tetragonal Hf₂GeAs₃ (space group P-4m2) by PET-MAD-S 1.6 (machine-learned potential) -> cell volume V (6 atoms) 112.6 Å³, volume per atom 18.76 Å³
orthorhombic titanium platinum silicide TiPtSi (space group Pnma) by PET-OMat-S (machine-learned potential) -> cell volume (Z = 4) 179.5 Å³, volume per atom 14.96 Å³
spinel In₂ZnO₄ (space group Fd-3m) by r2SCAN -> unit cell volume (56 atoms) 711.2 Å³
rhombohedral Sr₂K₂NCl₃ (space group R-3m) by r2SCAN -> unit cell volume (hexagonal axes, 24 atoms) 625.4 Å³
tetragonal intermetallic Mn₂ZnAl (space group P4/mmm) by PBEsol -> unit cell volume (4 atoms) 51.07 Å³
rhombohedral indium aluminum antimonide In₂Al₃Sb₅ (space group R3m) by PET-MAD-S 1.6 (machine-learned potential) -> volume of the unit cell (hexagonal axes) 948.0 Å³, number of formula units Z 3, volume per atom 31.60 Å³
monoclinic SnMgAg₂Se₂Te₂ (space group C2) by r2SCAN -> volume of the unit cell (16 atoms) 485.4 Å³
VTcO3 (space group R3c) by r2SCAN -> cell volume V (hexagonal axes, 30 atoms) 305.7 Å³, volume per atom 10.19 Å³
monoclinic indium sulfide InS (space group C2/m) by PET-OMat-S+D3(BJ) (machine-learned potential) -> conventional cell volume (Z = 4) 179.5 Å³
monoclinic intermetallic La₃NiGa (space group C2/m) by r2SCAN -> volume of the unit cell 524.4 Å³, number of atoms in the cell 20, volume per atom 26.22 Å³
wurtzite ZnS by WC -> unit-cell volume (Z = 2) 78.98 Å³
hexagonal palladium platinum arsenide PdPtAs (space group P-62m) by PBE -> volume of the unit cell (Z = 3) 148.0 Å³
monoclinic intermetallic TiRu₂Al₅ (space group Cm) by HSE12s -> volume of the conventional unit cell (16 atoms) 236.8 Å³
tetragonal AgH₂N (space group P4₂/ncm) by MACE-MPA-0+D3(BJ) (machine-learned potential) -> conventional cell volume 152.7 Å³, number of atoms in the cell 16
Zn2PoO3Cl2 (space group Pnma) by r²SCAN+rVV10 -> unit cell volume 558.7 Å³, number of atoms in the cell 32
monoclinic Ge₃Mo₂O₁₂ (space group P2₁/c) by r²SCAN+rVV10 -> cell volume 353.9 Å³, number of formula units Z 2
trigonal HgZnSeTe (space group P3m1) by PET-MAD-S 1.6 (machine-learned potential) -> unit-cell volume 347.3 Å³, number of formula units Z 3, volume per atom 28.94 Å³
triclinic lutetium silver vanadium oxide LuAgV₄O₁₂ (space group P-1) by PBEsol -> volume of the conventional unit cell 263.4 Å³, number of formula units Z 1
tetragonal In₄P₂AsSb (space group P-4m2) by PBEsol -> unit cell volume 226.2 Å³, number of formula units Z 1
monoclinic tin tungsten molybdenum sulfide SnWMoS₆ (space group Cm) by rVV10 -> cell volume (18 atoms) 368.4 Å³
Ag2HfS2Se (space group C2/m) by r2SCAN -> volume of the conventional unit cell (24 atoms) 545.5 Å³, volume per atom 22.73 Å³
SrAg2SiSe4 (space group I222) by r2SCAN -> unit-cell volume 402.7 Å³, number of formula units Z 2
trigonal silver bismuth telluride AgBi₃Te₅ (space group P3m1) by r²SCAN+rVV10 -> unit cell volume (9 atoms) 290.4 Å³
titanite-type AlCaSiO₄F by r2SCAN -> unit cell volume (32 atoms) 344.3 Å³, volume per atom 10.76 Å³